Simulation summary

Sn3O4F4 (#115), Li interstitial defect by the study of a defect (r2SCAN+rVV10, against HSE06's band edges) → formation energy of the defect with the Fermi level at mid-gap, under growth conditions that favour it 0.16 eV, formation energy of the interstitial with the Fermi level at midgap, referenced to the pure element -4.13 eV
a-Zr0.8Hf0.2O1.22N0.52 on a Ge substrate by r2SCAN with hybrid band edges (remark: a learned potential made the glass; this method failed its lab check) → conduction band offset (insulator relative to the semiconductor) 1.471 eV, valence band offset (hole barrier) 1.901 eV
BeO (#216) by r2SCAN → elastic constant C11 364 GPa, elastic constant C12 156 GPa, elastic constant C44 227 GPa
Zn2Al2Te5 (C2) by r2SCAN+rVV10 → bulk modulus B0 37 GPa
MnRhSi (#62) by r2SCAN → largest atomic magnetic moment 3.76 Bohr magnetons, saturation magnetization 1.07 T, abs(P(EF)) 7 %, FM stabilisation energy against the most favourable competing order 4 meV per magnetic atom
ZrF4 (#14), at T = 600 K by r2SCAN → wavenumber below which vibrational modes carry 50% of the heat current 67 cm⁻¹, wavenumber below which vibrational modes carry 90% of the heat current 201 cm⁻¹
Bi2CoPdO6 (#14) by r2SCAN+U → net magnetization 0.00 μ_B/atom
Ba2Ru3O9(OH) (#19) by r2SCAN → V/N 13.4 Å³/atom